PBEsol gives Ga2AlN3 (Pm) a unit cell volume of 132.9 Å³ and a number of formula units Z of 2.
r2SCAN gives ScMg4Cu5 (P4/mmm) a unit cell volume of 156.0 Å³, a number of formula units Z of 1 and a volume per atom of 15.60 Å³.
PET-MAD-S 1.6 (machine-learned potential) gives ThCr2Si2-type KNi2Se2 (I4/mmm) a unit cell volume (Z = 2) of 200.4 Å³.
r2SCAN predicts that AlB2-type hafnium diboride has a unit cell volume of 29.64 Å³ and a number of formula units Z of 1.
r2SCAN predicts that SnPb2SiGe4 (Amm2) has a unit cell volume of 450.8 Å³, a number of formula units Z of 2 and a volume per atom of 28.18 Å³.
r2SCANh predicts that Sc2Hf3Co3Cu2Ge2Sb3 (R3m) has a unit cell volume (hexagonal axes) of 800.1 Å³ and a number of atoms in the cell of 45.
r2SCAN predicts that Li3V4O12 (P1) has a unit cell volume (19 atoms) of 193.2 Å³ and a volume per atom of 10.17 Å³.
PET-OMAD-S (machine-learned potential) predicts that silicon dioxide (SiO2) (P3_121) has a unit cell volume of 116.0 Å³ and a number of atoms in the cell of 9.
PBE predicts that RbZnAs (P6_3/mmc) has a unit cell volume of 176.6 Å³ and a number of formula units Z of 2.
MACE-MPA-0 (machine-learned potential) gives CaCo2P2 (I4/mmm) a unit cell volume of 140.2 Å³, a number of formula units Z of 2 and a volume per atom of 14.02 Å³.
r2SCAN+rVV10 gives TeCrO6 (Amm2) a unit cell volume of 205.9 Å³ and a number of atoms in the cell of 16.
PBE predicts that SnSiGe2O8 (Pmmm) has a unit cell volume of 122.2 Å³ and a number of formula units Z of 1.
r2SCAN+rVV10 predicts that Ba4TiAs4 (P-43n) has a unit cell volume (Z = 8) of 2436 Å³.
r2SCAN+U gives Ga7RhTi8F48 (P-1) a unit cell volume (64 atoms) of 799.4 Å³.
PBE gives barium bismuthate (BaBiO3) (Pm-3m) a unit cell volume of 86.43 Å³ and a number of formula units Z of 1.
HSEsol gives FrCs3I4 (Cmmm) a unit cell volume (Z = 2) of 910.8 Å³ and a volume per atom of 56.93 Å³.
r2SCAN+U predicts that Ca4V2O9 (P21/c) has a unit cell volume (Z = 4) of 852.6 Å³ and a volume per atom of 14.21 Å³.
WC predicts that HAlO2 (Pmn21) has a unit cell volume (8 atoms) of 55.84 Å³ and a volume per atom of 6.980 Å³.
PBEsol gives In5PAs4 (I4/mmm) a unit cell volume of 442.6 Å³ and a number of formula units Z of 2.
PBEsol predicts that cubic perovskite KMnF3 (Pm-3m) (remark: not the ground state) has a unit cell volume of 74.03 Å³ and a number of formula units Z of 1.
r2SCAN predicts that YRhB (P-6m2) has a unit cell volume of 48.99 Å³ and a number of atoms in the cell of 3.
r2SCAN+rVV10 predicts that Rb2SrCa6 (P-3m1) has a unit cell volume (9 atoms) of 454.2 Å³.
PET-OMat-S (machine-learned potential) predicts that Rh5Fe (P4/mmm) (remark: not the ground state) has a unit cell volume of 81.87 Å³, a number of formula units Z of 1 and a volume per atom of 13.64 Å³.
r2SCAN predicts that Rb4PaO5 (I4) has a unit cell volume of 425.8 Å³, a number of formula units Z of 2 and a volume per atom of 21.29 Å³.